Q: What does r2SCAN give for GaRhLi2 (space group F-43m)?
A: The calculated band gap is 0.0 eV.

Q: What does PBE0 give for Zr4Sm2Sr3F28 (space group Cm) (remark: 4f levels left out)?
A: The calculated band gap is 8.3 eV.

Task: estimate the HSE06@PBE result for brucite MgH2O2 (space group P-3m1) (at 1.5 GPa).
Answer: calculated band gap 6.7 eV

Task: estimate the HSE06 result for PbPtSr3 (space group Pnma).
Answer: calculated band gap 0.0 eV

Q: What does HSE06 give for K2VB2O6 (space group R-3m)?
A: The calculated band gap is 2.8 eV.

Task: estimate the PBE result for ZnRb2SiO4 (space group Pc).
Answer: calculated band gap 3.5 eV

Q: What does PBE give for Mg2YbSb2 (space group P-3m1)?
A: The calculated band gap is 0.0 eV.

Task: estimate the r2SCAN result for TiZnRb2O4 (space group P2_1).
Answer: calculated band gap 4.4 eV